Computed values

In2SnTe (I-42d) | r2SCAN meta-GGA | density: 5.40 g cm⁻³ | energy of cohesion: 2.81 eV/atom
TaLuPb2O6 (#146) | r2SCAN+rVV10 | density: 10.19 g cm⁻³ | decomposition energy (negative if stable): 10 meV/atom | energy of cohesion: 6.27 eV/atom
InCu2Sc2 (#127) | r2SCAN+rVV10 | density: 6.23 g cm⁻³ | decomposition energy (negative if stable): -35 meV/atom | energy of cohesion: 4.28 eV/atom | DOS(E_F): 0.65 per eV per atom
OsRu3Ba11KH24O3F (#6) | r2SCAN meta-GGA | density: 5.51 g cm⁻³ | decomposition energy (negative if stable): 42 meV/atom
SnIrTa (#216) | r2SCAN meta-GGA | density: 13.72 g cm⁻³ | average nearest-neighbour interatomic distance: 2.684 angstrom | cell parameter a: 6.198 angstrom | ⟨d⟩ from the Sn site to its 4 NNs: 2.684 angstrom
amorphous Ba40Al35Hf25 oxide | r2SCAN+rVV10 (remark: a learned potential made the glass) | density: 5.50 g cm⁻³
D022 Al3V (#139) | r2SCAN meta-GGA | density: 3.79 g cm⁻³ | decomposition energy (negative if stable): -108 meV/atom | energy of cohesion: 4.20 eV/atom | DOS(E_F): 0.17 per eV per atom
CuBC4N4 (#215), -4.5% axial strain in the [001] direction | r2SCAN meta-GGA | density: 1.907 g cm⁻³ | average nearest-neighbour interatomic distance: 1.273 angstrom | smallest first-neighbour distance of boron: 1.582 angstrom | largest B–ligand distance in the first coordination shell: 1.582 angstrom | avg. transverse strain ε_T: 2.054 %; vs expt.: unstrained CuBC4N4 (P-43m): density 1.94 g/cm³ (experimental density, not X-ray)